Simulation summary

r²SCAN gives cubic Mn3ZnC (space group Pm-3m) (remark: the magnetic order is undecided) a size of the spin polarisation at Fermi level of 13 % and a lead of parallel spins over the best other order of 2 meV per magnetic atom.

r2SCAN+U predicts that tetragonal lithium chromium oxide (space group P4/mmm) has a formation energy of -2.24 eV per atom.

LDA gives CdHgSeTe (space group P3m1) a lowest optical phonon at the zone centre (negative if imaginary) of 23.32 cm⁻¹.

r2SCAN+rVV10 gives tetragonal NaNi2As2 (space group I4/mmm) a formation energy of -0.39 eV per atom.

r2SCAN+rVV10 predicts that perovskite YTiO3 has a formation energy of -3.60 eV per atom.

HSE06 predicts that monoclinic Cs2Li2ZrTe4 (space group C2/m) has a calculated band gap of 1.00 eV.

HSE06 predicts that Cs2AgSb (space group Cmcm) has a calculated band gap of 1.74 eV.

r2SCAN+rVV10 predicts that tetragonal ThAsN (space group P4/nmm) has a volume of 20.9 Å³ per atom.